Simulation summary

CoMnN2 [R-3m] by r2SCAN meta-GGA -> cell volume V (hexagonal axes) 101.2 Å³, number of atoms in the cell 12
FeCo8Ni [P3m1] by EAM (force field) -> unit cell volume 111.3 Å³, number of atoms in the cell 10
FeCs2F7 [Fm-3m] by PBE+U -> cell volume V (Z = 4) 789.2 Å³, volume per atom 19.73 Å³
ReMo4S9Te [Cm] by r2SCAN+D3(BJ) -> unit-cell volume (Z = 2) 564.0 Å³, volume per atom 18.80 Å³
SnHf2S2Se4 [Cm] by PBE+D3(BJ) -> unit cell volume 433.8 Å³, number of formula units Z 2
ZnCa3O4 [Cmmm] by DFT-LDA -> volume of the unit cell (Z = 2) 193.8 Å³, volume per atom 12.11 Å³
WTaO4 [I-4m2] by GGA-PBEsol -> unit cell volume (12 atoms) 133.5 Å³, volume per atom 11.12 Å³
ThOSe [P4/nmm] by GGA-PBE -> unit cell volume (6 atoms) 115.9 Å³
NZP-type NaZr2As3O12 by r2SCAN meta-GGA -> conventional cell volume (hexagonal axes, Z = 6) 1692 Å³, volume per atom 15.67 Å³
spinel Rh2CuS4 [Fd-3m] by r2SCAN+D3 -> volume of the unit cell 927.9 Å³, number of atoms in the cell 56
Hf3LiS6 [P-31m] by rev-vdW-DF2 -> cell volume V (10 atoms) 205.3 Å³
ZnCu2CaO4 [Pmmm] by rev-vdW-DF2 -> cell volume V (Z = 1) 99.41 Å³